Task: estimate the r2SCAN meta-GGA result for intermetallic Sr2PdPtIn4 (Amm2, no. 38).
Answer: nearest neighbours (Pd–In) 2.79 Å, nearest neighbours (Pt–In) 2.79 Å, nearest neighbours (Sr–Pd) 3.07 Å and nearest neighbours (Sr–Pt) 3.09 Å